Calculated properties

crystal  space group  method  result
LaLuO3 (lanthanum lutetium oxide)  Pmn2_1, #31  DFT-r2SCAN  volume of the unit cell (20 atoms) 278.7 Å³
TaRuAgNi  Pmmm, #47  BEEF-vdW  volume of the unit cell 59.78 Å³; number of atoms in the cell 4
MgZnSSe  P3m1  DFT-PBEsol  volume of the unit cell 89.87 Å³; number of formula units Z 1; volume per atom 22.47 Å³
ThMn12-type ZrFe12  -  DFT-r2SCAN  volume of the unit cell 332.3 Å³; number of formula units Z 2
GeSiS2Se2  C2  DFT (LDA)  volume of the unit cell 277.9 Å³; number of atoms in the cell 12
Rb2HfF6 (rubidium hexafluorohafnate)  P-3m1, #164  DFT-HSE06  volume of the unit cell 163.0 Å³; number of formula units Z 1
SrCuNiP2  I-4m2, #119  HSE12s+SOC  volume of the unit cell (Z = 2) 157.3 Å³
AgAlO2 (silver aluminate)  P6_3/mmc, #194  CHGNet 0.3.0 (machine-learned potential)  volume of the unit cell 91.26 Å³; number of formula units Z 2